DFT results

[DFT-PBEsol] Rb2Mg2PAs [P4mm]: volume of the conventional unit cell = 162.7 Å³, number of formula units Z = 1, volume per atom = 27.11 Å³
[DFT (LDA)] BaSrAlTaO6 [F-43m]: volume of the conventional unit cell (40 atoms) = 474.4 Å³
[DFT-PBEsol] ordered PtAl0.25Ga0.75 [Im-3m]: volume of the conventional unit cell = 233.6 Å³, number of atoms in the cell = 16
[DFT-r2SCAN] SrHSeBr [P63mc]: volume of the conventional unit cell = 224.9 Å³, number of formula units Z = 2, volume per atom = 28.11 Å³
[DFT-PBEsol] Tl2SiS3 [C2/m]: volume of the conventional unit cell = 612.6 Å³, number of formula units Z = 4, volume per atom = 25.53 Å³
[PET-OMat-S (machine-learned potential)] CuSn [P21/m]: volume of the conventional unit cell = 75.68 Å³, number of formula units Z = 2, volume per atom = 18.92 Å³
[DFT-PBEsol] TaNbSn4 [I422]: volume of the conventional unit cell = 261.9 Å³, number of formula units Z = 2
[DFT-r2SCAN] Ta2Au3 [I4/mmm]: volume of the conventional unit cell = 174.1 Å³, number of atoms in the cell = 10